Calculations on YAgTe2 (space group P3m1) with r2SCAN+rVV10 yield a phonon cut-off frequency ν_max of 195 cm⁻¹, a highest zone-centre LO frequency of 195 cm⁻¹, a centroid of the phonon DOS of 101 cm⁻¹, a Θ_D from the first moment of the phonon DOS of 194 K, a largest gap in the phonon spectrum of 0 cm⁻¹ and an E_ZPE of 18.8 meV/atom. Calculations on InAlS2 (space group C2/m, monoclinic) with r2SCAN+rVV10 yield a phonon cut-off frequency ν_max of 510 cm⁻¹, a centroid of the phonon DOS of 213 cm⁻¹, a Θ_D from the first moment of the phonon DOS of 408 K, a largest gap in the phonon spectrum of 19 cm⁻¹, an E_ZPE of 39.6 meV/atom and a specific heat at constant volume at 298 K of 0.430 kJ/(kg K). Calculations on MgPtSi (space group Pnma) with r²SCAN yield a phonon cut-off frequency ν_max of 396 cm⁻¹, a centroid of the phonon DOS of 204 cm⁻¹, a Θ_D from the first moment of the phonon DOS of 392 K, a largest gap in the phonon spectrum of 20 cm⁻¹, an E_ZPE of 38.0 meV/atom and a specific heat at constant volume at 298 K of 0.274 kJ/(kg K). With r²SCAN, we obtain for scandium tantalate (ScTaO4) (space group Pnc2, orthorhombic) a phonon cut-off frequency ν_max of 856 cm⁻¹, a centroid of the phonon DOS of 379 cm⁻¹, a Θ_D from the first moment of the phonon DOS of 728 K, a largest gap in the phonon spectrum of 15 cm⁻¹, an E_ZPE of 70.6 meV/atom and a specific heat at constant volume at 298 K of 0.385 kJ/(kg K). With r2SCAN+rVV10, we obtain for Rb2PtTe2 (space group Immm, orthorhombic) a phonon cut-off frequency ν_max of 185 cm⁻¹, a highest zone-centre LO frequency of 185 cm⁻¹, a centroid of the phonon DOS of 94 cm⁻¹, a Θ_D from the first moment of the phonon DOS of 179 K, a largest gap in the phonon spectrum of 0 cm⁻¹ and an E_ZPE of 17.4 meV/atom. With r²SCAN, we obtain for Cu2PO4 (space group P-1, triclinic) (remark: may be too low, without LO-TO splitting) a phonon cut-off frequency ν_max of 1159 cm⁻¹. Calculations on BaSn2VF8 (space group P-1) with r2SCAN+U yield a phonon cut-off frequency ν_max of 504 cm⁻¹, a highest zone-centre LO frequency of 504 cm⁻¹, a centroid of the phonon DOS of 215 cm⁻¹, a Θ_D from the first moment of the phonon DOS of 412 K, a largest gap in the phonon spectrum of 0 cm⁻¹ and an E_ZPE of 39.9 meV/atom. Calculations on yttrium hexacyanocobaltate (YCo(CN)6) (space group P63/mmc, hexagonal) with r²SCAN yield a phonon cut-off frequency ν_max of 2265 cm⁻¹, a centroid of the phonon DOS of 592 cm⁻¹, a Θ_D from the first moment of the phonon DOS of 1136 K, a largest gap in the phonon spectrum of 1603 cm⁻¹, an E_ZPE of 110.1 meV/atom and a specific heat at constant volume at 298 K of 0.784 kJ/(kg K). With r2SCAN+U, we obtain for Ca2TiMoO6 (space group P-1) a phonon cut-off frequency ν_max of 765 cm⁻¹, a centroid of the phonon DOS of 343 cm⁻¹, a Θ_D from the first moment of the phonon DOS of 658 K, a largest gap in the phonon spectrum of 95 cm⁻¹, an E_ZPE of 63.8 meV/atom and a specific heat at constant volume at 298 K of 0.611 kJ/(kg K). Calculations on zinc silicate-III with r²SCAN yield a phonon cut-off frequency ν_max of 1031 cm⁻¹, a highest zone-centre LO frequency of 1031 cm⁻¹, a centroid of the phonon DOS of 426 cm⁻¹, a Θ_D from the first moment of the phonon DOS of 816 K, a largest gap in the phonon spectrum of 213 cm⁻¹ and an E_ZPE of 79.1 meV/atom. As measured, Zn2SiO4 (willemite, R-3) has a Debye temperature of 815 K (298 K, calorimetric, effective value from heat capacity at room temperature). With r²SCAN, we obtain for CuAlHfS4 (space group Imma, orthorhombic) a phonon cut-off frequency ν_max of 419 cm⁻¹, a highest zone-centre LO frequency of 417 cm⁻¹, a centroid of the phonon DOS of 222 cm⁻¹, a Θ_D from the first moment of the phonon DOS of 425 K, a largest gap in the phonon spectrum of 0 cm⁻¹ and an E_ZPE of 41.2 meV/atom. With r²SCAN, we obtain for Sc2In4O9 (space group P-3c1, trigonal) a phonon cut-off frequency ν_max of 650 cm⁻¹, a highest zone-centre LO frequency of 650 cm⁻¹, a centroid of the phonon DOS of 337 cm⁻¹, a Θ_D from the first moment of the phonon DOS of 646 K, a largest gap in the phonon spectrum of 23 cm⁻¹ and an E_ZPE of 62.6 meV/atom. Calculations on Ca3AgO4 (space group Pm-3m, cubic) with r²SCAN (remark: has imaginary modes; may be too low, without LO-TO splitting) yield a phonon cut-off frequency ν_max of 494 cm⁻¹. With r2SCAN+rVV10, we obtain for Mg2Cd2Te3Se (space group C2, monoclinic) a phonon cut-off frequency ν_max of 294 cm⁻¹, a highest zone-centre LO frequency of 294 cm⁻¹, a centroid of the phonon DOS of 137 cm⁻¹, a Θ_D from the first moment of the phonon DOS of 263 K, a largest gap in the phonon spectrum of 63 cm⁻¹ and an E_ZPE of 25.5 meV/atom. Calculations on YPdGa (space group Pnma, orthorhombic) with r²SCAN yield a phonon cut-off frequency ν_max of 210 cm⁻¹, a centroid of the phonon DOS of 129 cm⁻¹, a Θ_D from the first moment of the phonon DOS of 247 K, a largest gap in the phonon spectrum of 8 cm⁻¹, an E_ZPE of 24.0 meV/atom and a specific heat at constant volume at 298 K of 0.272 kJ/(kg K). With r2SCAN+rVV10, we obtain for Ba2ScGaS5 (space group Cmc21) a phonon cut-off frequency ν_max of 397 cm⁻¹, a highest zone-centre LO frequency of 397 cm⁻¹, a centroid of the phonon DOS of 189 cm⁻¹, a Θ_D from the first moment of the phonon DOS of 362 K, a largest gap in the phonon spectrum of 0 cm⁻¹ and an E_ZPE of 35.1 meV/atom.